First-principles data

Ba2Zn3Al4Sn (P-4m2)
functional: r2SCAN
R at λ = 450 nm: 59 %
R at λ = 550 nm: 56 %
R at λ = 633 nm: 56 %
R at λ = 650 nm: 55 %

Sc2PdAg (P4/mmm)
functional: r2SCAN
R at λ = 450 nm: 26 %
R at λ = 550 nm: 35 %
R at λ = 633 nm: 53 %
R at λ = 650 nm: 55 %

SrAg2ZnGa (Imm2)
functional: r2SCAN
R at λ = 450 nm: 70 %
R at λ = 550 nm: 75 %
R at λ = 633 nm: 72 %
R at λ = 650 nm: 73 %

Ca2Rh4GaGe3 (P-4m2)
functional: r2SCAN
R at λ = 450 nm: 52 %
R at λ = 550 nm: 55 %
R at λ = 633 nm: 63 %
R at λ = 650 nm: 64 %

Sc4Rh2CuIn (R-3m)
functional: r2SCAN
R at λ = 450 nm: 35 %
R at λ = 550 nm: 30 %
R at λ = 633 nm: 37 %
R at λ = 650 nm: 40 %

Zr4RuRh3 (P4/mmm)
functional: r2SCAN
R at λ = 450 nm: 39 %
R at λ = 550 nm: 40 %
R at λ = 633 nm: 49 %
R at λ = 650 nm: 50 %

CaLa2Sc (P4/mmm)
functional: r2SCAN
R at λ = 450 nm: 57 %
R at λ = 550 nm: 59 %
R at λ = 633 nm: 63 %
R at λ = 650 nm: 62 %

Pd2Pt5Sn (Pbam)
functional: r2SCAN
R at λ = 450 nm: 61 %
R at λ = 550 nm: 66 %
R at λ = 633 nm: 69 %
R at λ = 650 nm: 69 %

Sc2Pd2Sn (R-3m)
functional: r2SCAN
R at λ = 450 nm: 48 %
R at λ = 550 nm: 47 %
R at λ = 633 nm: 54 %
R at λ = 650 nm: 53 %

CaNiZnSi2 (I-4m2)
functional: r2SCAN
R at λ = 450 nm: 45 %
R at λ = 550 nm: 40 %
R at λ = 633 nm: 34 %
R at λ = 650 nm: 32 %

Ni5Ir3 (P4/mmm)
functional: r2SCAN
R at λ = 450 nm: 72 %
R at λ = 550 nm: 72 %
R at λ = 633 nm: 74 %
R at λ = 650 nm: 74 %

Ba2Mg6AgAl (R-3m)
functional: r2SCAN
R at λ = 450 nm: 66 %
R at λ = 550 nm: 65 %
R at λ = 633 nm: 65 %
R at λ = 650 nm: 64 %

FeRuRhSn (F-43m)
functional: r2SCAN
R at λ = 450 nm: 54 %
R at λ = 550 nm: 56 %
R at λ = 633 nm: 55 %
R at λ = 650 nm: 55 %

RbCu4P2 (R-3m)
functional: r2SCAN
R at λ = 450 nm: 41 %
R at λ = 550 nm: 40 %
R at λ = 633 nm: 34 %
R at λ = 650 nm: 34 %

Ba3Mg4Ag4 (Immm)
functional: r2SCAN
R at λ = 450 nm: 62 %
R at λ = 550 nm: 63 %
R at λ = 633 nm: 66 %
R at λ = 650 nm: 67 %

Ti2FeCu (Fm-3m)
functional: r2SCAN
R at λ = 450 nm: 51 %
R at λ = 550 nm: 49 %
R at λ = 633 nm: 44 %
R at λ = 650 nm: 44 %